Calculated properties

[r2SCAN+rVV10] Cc Cu2GeS3(010) on Fm-3m GeTe(110): work of separation = 0.418 J m⁻², shortest film–substrate distance = 2.44 Å, interface dipole (ID) = 0.249 eV
[r2SCAN+rVV10] rhombohedral B6P(10-11) on top of tetragonal CdZnTe2(112) [zincblende (110)]: work of separation = 1.34 J m⁻², shortest film–substrate distance = 2.18 Å, interface dipole (ID) = 1.44 eV
[r2SCAN+rVV10] hexagonal MgTe(10-10) on top of tetragonal SnO2(100): work of separation = 0.856 J m⁻², shortest film–substrate distance = 1.97 Å, interface dipole (ID) = -0.159 eV
[r2SCAN+rVV10] orthorhombic LaScO3(100) on top of cubic PbTiO3(110): work of separation = 2.75 J m⁻², shortest film–substrate distance = 1.98 Å, interface dipole (ID) = 0.251 eV
[r2SCAN+rVV10] P63/mmc V2AlC(0001) on Fd-3m LuIr2(111): work of separation = 5.34 J m⁻², shortest film–substrate distance = 2.39 Å, contact potential difference = -0.65 eV
[r2SCAN+rVV10] tetragonal ZnF2(101) on top of monoclinic Te2O5(001): work of separation = 0.98 J m⁻², shortest film–substrate distance = 1.97 Å, interface dipole (ID) = 0.40 eV
[r2SCAN+rVV10] hexagonal MgB2(10-11) on top of SiC(110) [F-43m] (remark: this method failed a lab check: work of separation): work of separation = 2.83 J m⁻²
[r2SCAN+rVV10] Pm-3n W(111) on P63/mmc Er(0001): work of separation = 4.26 J m⁻², shortest film–substrate distance = 2.94 Å, contact potential difference = 1.10 eV
[r2SCAN+rVV10] cubic LaZn(111) on top of fcc Cu(111), fit 4: work of separation = 2.72 J m⁻², shortest film–substrate distance = 2.46 Å, contact potential difference = -1.24 eV
[r2SCAN+rVV10] rhombohedral Y2C(0001) on top of tetragonal CuAl2(110): work of separation = 2.45 J m⁻², shortest film–substrate distance = 2.87 Å, contact potential difference = -0.495 eV
[r2SCAN+rVV10] Al-terminated Ti2AlC(0001)–Sn(100) interface (remark: this method failed its lab check): work of separation = 1.39 J m⁻², min(W_sep, 2γ_metal) = 1.19 J m⁻², Young contact angle θY = 0 °
[r2SCAN+rVV10] TaN-terminated Ta2N(11−21)–Pd(111) interface (remark: this method failed its lab check): work of separation = 4.55 J m⁻², min(W_sep, 2γ_metal) = 3.78 J m⁻², Young contact angle θY = 0 °
[r2SCAN+rVV10] Pu2C3-type Y2C3(110) on top of cementite-type Cr3C(010): work of separation = 4.07 J m⁻², shortest film–substrate distance = 1.87 Å, contact potential difference = -1.94 eV
[r2SCAN+rVV10] P-3m1 Hf2N2S(01-11) on P42/mnm TiO2(101), fit 2: work of separation = 1.88 J m⁻², shortest film–substrate distance = 1.92 Å, interface dipole (ID) = 0.172 eV
[r2SCAN+rVV10] monoclinic SrBiO3(010) on top of cubic InP(110): work of separation = 1.92 J m⁻², shortest film–substrate distance = 1.61 Å, interface dipole (ID) = -0.602 eV
[r2SCAN+rVV10] rhombohedral RbErO2(10-11) on top of chalcopyrite MgGeP2(110): work of separation = 1.13 J m⁻², shortest film–substrate distance = 1.91 Å, interface dipole (ID) = -4.53 eV